Calculated properties

Calculations on Cs2PtH6 [Fm-3m] with HSE06+BSE yield an energy of the lowest bright exciton of 4.039 eV and a refractive index at 589 nm with excitons of 1.882.